Simulation summary

| compound | space group | case | theory | remark | result |
|---|---|---|---|---|---|
| CdO5Zn4 | No. 119 | aluminum-for-zinc substitution, 4e position (0, 0, 0.39), grown under conditions most conducive to this defect | r2SCAN with HSE06 band edges | further charges may be stable | formation energy with Fermi level at valence band top (charge +1) -1.99 eV |
| N12P6SZn4 | No. 217 | arsenic-for-sulfur substitution, in equilibrium with the competing phases the host would decompose into | r2SCAN with HSE06 band edges | - | formation energy with Fermi level at valence band top (charge +3) 0.74 eV; formation energy with Fermi level at valence band top (charge +2) 0.19 eV; formation energy with Fermi level at valence band top (charge +1) 0.43 eV; formation energy with Fermi level at valence band top (charge 0) 1.37 eV; formation energy with Fermi level at valence band top (charge -1) 3.10 eV |
| In2S2Se2Zn | No. 1 | zinc-site vacancy, under the most favorable growth conditions for the defect | r2SCAN+rVV10 with HSE06 band edges | further charges may be stable | formation energy with Fermi level at valence band top (charge -2) 3.86 eV |
| CaAgSbTe3 | P21/m | Te vacancy, site 2e at 0.74 0.25 0.99, in the growth that favours it most | r2SCAN+rVV10 with HSE06 band edges | further charges may be stable | formation energy with Fermi level at valence band top (charge +2) 0.88 eV; formation energy with Fermi level at valence band top (charge +1) 1.68 eV; formation energy with Fermi level at valence band top (charge 0) 1.62 eV |
| Ba2DyO6Sb | No. 225 | dysprosium-on-barium antisite defect, under the most favorable growth conditions for the defect | r2SCAN with HSE06 band edges | further charges may be stable | formation energy with Fermi level at valence band top (charge +1) -0.98 eV; formation energy with Fermi level at valence band top (charge -1) 7.49 eV; formation energy with Fermi level at valence band top (charge -2) 12.62 eV; formation energy with Fermi level at valence band top (charge -3) 16.64 eV |
| In2Se2S | I41md | F on S's site, in the growth that favours it most | r2SCAN+rVV10 with HSE06 band edges | - | formation energy with Fermi level at valence band top (charge +1) -0.29 eV; formation energy with Fermi level at valence band top (charge -1) 3.01 eV |
| pyrite-type MgSe2 | No. 205 | chlorine-for-selenium substitution, under the most favorable growth conditions for the defect | r2SCAN with HSE06 band edges | further charges may be stable | formation energy with Fermi level at valence band top (charge 0) 1.14 eV; formation energy with Fermi level at valence band top (charge -1) 2.52 eV |
| CdGaPS | No. 160 | interstitial hydrogen, under the most favorable growth conditions for the defect | r2SCAN with HSE06 band edges | - | formation energy with Fermi level at valence band top (charge +1) 0.37 eV; formation energy with Fermi level at valence band top (charge -1) 3.67 eV |
| O8P2SnSr | No. 15 | aluminum-for-tin substitution, under the most favorable growth conditions for the defect | r2SCAN with HSE06 band edges | further charges may be stable | formation energy with Fermi level at valence band top (charge +1) 1.84 eV; formation energy with Fermi level at valence band top (charge -1) 2.88 eV |
| AlGa7P8 | No. 216 | native gallium interstitial, under the most favorable growth conditions for the defect | r2SCAN with HSE06 band edges | further charges may be stable | formation energy with Fermi level at valence band top (charge +2) 1.66 eV; formation energy with Fermi level at valence band top (charge +1) 2.28 eV; formation energy with Fermi level at valence band top (charge 0) 4.51 eV |
| Os2Si3 (osmium sesquisilicide) | No. 60 | indium-for-silicon substitution, Wyckoff 8d, x = 0.13, y = 0.4, z = 0.4, optimal growth conditions for forming this defect | r2SCAN with HSE06 band edges | - | formation energy with Fermi level at valence band top (charge 0) 1.90 eV; formation energy with Fermi level at valence band top (charge -1) 1.91 eV |
| CaP2Sr2 | No. 72 | native strontium interstitial, under the most favorable growth conditions for the defect | r2SCAN+rVV10 with HSE06 band edges | further charges may be stable | formation energy with Fermi level at valence band top (charge +2) -0.29 eV; formation energy with Fermi level at valence band top (charge 0) 2.92 eV |
| rhombohedral samarium oxyfluoride | - | oxygen-site vacancy, under the most favorable growth conditions for the defect | r2SCAN with HSE06 band edges | further charges may be stable | formation energy with Fermi level at valence band top (charge +2) -7.54 eV; formation energy with Fermi level at valence band top (charge +1) -3.77 eV; formation energy with Fermi level at valence band top (charge 0) 0.75 eV; formation energy with Fermi level at valence band top (charge -1) 6.29 eV; formation energy with Fermi level at valence band top (charge -2) 12.00 eV |
| Cu2SSiTe3Zn | No. 8 | manganese-for-zinc substitution, under the most favorable growth conditions for the defect | r2SCAN with HSE06 band edges | - | formation energy with Fermi level at valence band top (charge -1) 1.58 eV |
| AuK5P2 | No. 194 | gold-site vacancy, under the most favorable growth conditions for the defect | r2SCAN+rVV10 with HSE06 band edges | - | formation energy with Fermi level at valence band top (charge +3) 1.03 eV; formation energy with Fermi level at valence band top (charge +2) 0.67 eV; formation energy with Fermi level at valence band top (charge +1) 0.65 eV; formation energy with Fermi level at valence band top (charge 0) 0.90 eV; formation energy with Fermi level at valence band top (charge -1) 1.53 eV |
| tilasite (AsCaFMgO4) | - | arsenic-site vacancy, under the most favorable growth conditions for the defect | r2SCAN with HSE06 band edges | - | formation energy with Fermi level at valence band top (charge +2) 1.06 eV; formation energy with Fermi level at valence band top (charge +1) 3.23 eV; formation energy with Fermi level at valence band top (charge 0) 6.23 eV; formation energy with Fermi level at valence band top (charge -1) 9.82 eV; formation energy with Fermi level at valence band top (charge -2) 13.89 eV |
| Zn3GaAlSe6 | R3 | Se vacancy, site 3a at 0 0 0.29, in the growth that favours it most | r2SCAN with HSE06 band edges | further charges may be stable | formation energy with Fermi level at valence band top (charge +2) -0.01 eV; formation energy with Fermi level at valence band top (charge +1) 1.65 eV; formation energy with Fermi level at valence band top (charge 0) 2.48 eV; formation energy with Fermi level at valence band top (charge -1) 4.80 eV; formation energy with Fermi level at valence band top (charge -2) 6.76 eV; formation energy with Fermi level at valence band top (charge -3) 10.03 eV |
| In3AlAs4 | P-43m | As vacancy, in the growth that favours it most | r2SCAN+rVV10 with HSE06 band edges | further charges may be stable | formation energy with Fermi level at valence band top (charge +3) 1.71 eV; formation energy with Fermi level at valence band top (charge +2) 1.86 eV; formation energy with Fermi level at valence band top (charge +1) 1.56 eV; formation energy with Fermi level at valence band top (charge 0) 2.42 eV; formation energy with Fermi level at valence band top (charge -1) 3.18 eV; formation energy with Fermi level at valence band top (charge -2) 4.81 eV |
| As3Ge3Rb | No. 62 | arsenic-site vacancy, 4c position, (x, y, z) = (0.12, 0.25, 0.42), growth chemical potentials minimizing the defect's E_form | r2SCAN+rVV10 with HSE06 band edges | further charges may be stable | formation energy with Fermi level at valence band top (charge +1) 1.20 eV; formation energy with Fermi level at valence band top (charge 0) 1.69 eV; formation energy with Fermi level at valence band top (charge -1) 3.00 eV |
| P2Te2O9 | Cc | S on O's site, site 4a at 0.48 0.11 0.39, in the growth that favours it most | r2SCAN with HSE06 band edges | further charges may be stable | formation energy with Fermi level at valence band top (charge +2) -2.26 eV; formation energy with Fermi level at valence band top (charge +1) -0.21 eV; formation energy with Fermi level at valence band top (charge 0) 0.92 eV |
| Al7BN8 | No. 8 | interstitial phosphorus, under the most favorable growth conditions for the defect | r2SCAN with HSE06 band edges | - | formation energy with Fermi level at valence band top (charge +2) -0.11 eV; formation energy with Fermi level at valence band top (charge +1) 1.73 eV; formation energy with Fermi level at valence band top (charge 0) 4.76 eV; formation energy with Fermi level at valence band top (charge -1) 8.11 eV |
| MoSeS (molybdenum sulfide selenide) | No. 164 | nickel-for-molybdenum substitution, under the most favorable growth conditions for the defect | r2SCAN+rVV10 with HSE06 band edges | further charges may be stable | formation energy with Fermi level at valence band top (charge -4) 7.42 eV |
| Ba2BiLaO6 | No. 12 | barium-site vacancy, under the most favorable growth conditions for the defect | r2SCAN with HSE06 band edges | - | formation energy with Fermi level at valence band top (charge +4) 1.13 eV; formation energy with Fermi level at valence band top (charge +2) 1.97 eV; formation energy with Fermi level at valence band top (charge +1) 2.79 eV; formation energy with Fermi level at valence band top (charge -2) 5.88 eV |
| CLaO | No. 12 | nitrogen-for-oxygen substitution, under the most favorable growth conditions for the defect | r2SCAN with HSE06 band edges | - | formation energy with Fermi level at valence band top (charge +3) -5.76 eV; formation energy with Fermi level at valence band top (charge +2) -2.68 eV; formation energy with Fermi level at valence band top (charge 0) 2.11 eV; formation energy with Fermi level at valence band top (charge -1) 3.91 eV |